First-principles data

We ran hybrid DFT (HSE06) on tetragonal SrCaO₂ (P4/mmm, no. 123) (remark: doubtful: it includes the strain energy of another functional's geometry) and found that its ΔE_mix vs. Fm3̄m SrO and Fm3̄m CaO is 50.39 meV per atom.